DFT results

A Si-site vacancy in CaZnSi2O6 clinopyroxene was studied in r2SCAN with HSE06 band edges, where its transition level above valence band (+2/+1) equals 0.78 eV, its transition level below conduction band (+2/+1) equals 5.39 eV, its transition level above valence band (+1/0) equals 1.35 eV, its transition level below conduction band (+1/0) equals 4.83 eV, its transition level above valence band (0/-1) equals 2.40 eV and its transition level below conduction band (0/-1) equals 3.77 eV.